BaTiF$_{6}$ (R$\bar{3}$m, no. 166), free carriers (electrons) | HSE06 + spin-orbit coupling (remark: The electrons are so heavy that they may hop rather than move in bands, which the calculation assumes) | Seebeck coefficient α for a doping density of 1e+18/cm³ at 600 K: -846 μV/K | Seebeck coefficient α for a doping density of 1e+19/cm³ at 600 K: -647 μV/K | Seebeck coefficient α for a doping density of 1e+20/cm³ at 600 K: -449 μV/K | Seebeck coefficient α for a doping density of 1e+21/cm³ at 600 K: -250 μV/K
CaCuN (P4$_{2}$/mmc, no. 131), free carriers (electrons) | r²SCAN + spin-orbit coupling (remark: The undoped crystal's own electrons and holes change the coefficient by 10 μV/K or more up to 10¹⁹ per cm³ at 600 K and up to 10²⁰ at 900 K, and the second set's often at heavier doping and lower temperature too. Those values hang on the gap, and on giving electrons and holes the same relaxation time. r2SCAN usually makes a gap too narrow. HSE06 gives these bands a gap of 1.36 eV) | Seebeck coefficient α for a doping density of 1e+18/cm³ at 600 K: -331 μV/K | Seebeck coefficient α for a doping density of 1e+19/cm³ at 600 K: -381 μV/K | Seebeck coefficient α for a doping density of 1e+20/cm³ at 600 K: -214 μV/K | Seebeck coefficient α for a doping density of 1e+21/cm³ at 600 K: -56 μV/K